Simulation summary

formula & symmetry & theory & unit cell volume [Å³] & number of formula units Z & volume per atom [Å³] \\
\hline
BaCa3O4 & Pm-3m & WC & 127.5 & 1 & 15.94 \\